Calculated properties

With r²SCAN, we obtain for CaPd2Zn3 (P6/mmm) a width of the hyperbolic range of photon energy of 0.00 eV, a chroma C* of 19, a lightness L* of 87, a redness a* of -2, a yellowness b* of 19 and a least plasma energy over polarisations of 5.17 eV.
Calculations on BaPt2Cd2 (I4/mmm) with r²SCAN yield a width of the hyperbolic range of photon energy of 0.00 eV, a chroma C* of 2, a lightness L* of 76, a redness a* of -1, a yellowness b* of 1 and a least plasma energy over polarisations of 4.13 eV.
Calculations on Ca7Mg6Si14 (P6/mmm) with r²SCAN yield a width of the hyperbolic range of photon energy of 0.67 eV, a chroma C* of 7, a lightness L* of 72, a redness a* of 1, a yellowness b* of -7 and a least plasma energy over polarisations of 1.26 eV.
With r²SCAN, we obtain for tetragonal Zr2Cu a width of the hyperbolic range of photon energy of 0.00 eV, a chroma C* of 6, a lightness L* of 81, a redness a* of -2, a yellowness b* of -5 and a least plasma energy over polarisations of 3.54 eV.
Calculations on BaPt2Al2 (P4/nmm) with r2SCAN+rVV10 yield a width of the hyperbolic range of photon energy of 0.00 eV, a chroma C* of 8, a lightness L* of 83, a redness a* of 0.00, a yellowness b* of 8 and a least plasma energy over polarisations of 3.11 eV.
Calculations on PtAsS (P213) with r²SCAN yield a width of the hyperbolic range of photon energy of 0.00 eV, a chroma C* of 8, a lightness L* of 66, a redness a* of -6, a yellowness b* of -6 and a least plasma energy over polarisations of 3.15 eV.
With r²SCAN, we obtain for Nb2In7C (R-3m) a width of the hyperbolic range of photon energy of 0.00 eV, a chroma C* of 0.00, a lightness L* of 92, a redness a* of 0.00, a yellowness b* of 0.00 and a least plasma energy over polarisations of 3.60 eV.
Calculations on YCo3B2 (P6/mmm) with r²SCAN yield a width of the hyperbolic range of photon energy of 0.00 eV, a chroma C* of 5, a lightness L* of 77, a redness a* of 0.00, a yellowness b* of 5 and a least plasma energy over polarisations of 1.91 eV.
With r²SCAN, we obtain for MgAg6Sn (P-6m2) a width of the hyperbolic range of photon energy of 0.00 eV, a chroma C* of 12, a lightness L* of 92, a redness a* of -6, a yellowness b* of 10 and a least plasma energy over polarisations of 6.62 eV.
Calculations on CsRh2P2 (I4/mmm) with r²SCAN yield a width of the hyperbolic range of photon energy of 0.31 eV, a chroma C* of 9, a lightness L* of 65, a redness a* of -3, a yellowness b* of -9 and a least plasma energy over polarisations of 1.12 eV.
With r²SCAN, we obtain for Ca2Pd2In (C2/c) a width of the hyperbolic range of photon energy of 0.00 eV, a chroma C* of 10, a lightness L* of 83, a redness a* of -1, a yellowness b* of 10 and a least plasma energy over polarisations of 2.50 eV.
Calculations on PtCdIn (F-43m) with r²SCAN yield a width of the hyperbolic range of photon energy of 0.00 eV, a chroma C* of 22, a lightness L* of 90, a redness a* of -3, a yellowness b* of 21 and a least plasma energy over polarisations of 7.74 eV.
Calculations on half-Heusler LiInGe (F-43m) with r²SCAN yield a width of the hyperbolic range of photon energy of 0.00 eV, a chroma C* of 1, a lightness L* of 74, a redness a* of 1, a yellowness b* of 0.00 and a share of sunlight that a flat surface absorbs of 52 %.
Calculations on Ca2Al7Si (P4mm) with r²SCAN yield a width of the hyperbolic range of photon energy of 0.00 eV, a chroma C* of 2, a lightness L* of 82, a redness a* of -1, a yellowness b* of -1 and a least plasma energy over polarisations of 2.50 eV.
Calculations on LiGeSb (F-43m) with r²SCAN yield a width of the hyperbolic range of photon energy of 0.00 eV, a chroma C* of 0.00, a lightness L* of 97, a redness a* of 0.00, a yellowness b* of 0.00 and a least plasma energy over polarisations of 3.28 eV.
Calculations on Ca2NiCd (Cmcm) with r²SCAN yield a width of the hyperbolic range of photon energy of 0.00 eV, a chroma C* of 2, a lightness L* of 79, a redness a* of 2, a yellowness b* of -1 and a least plasma energy over polarisations of 3.31 eV.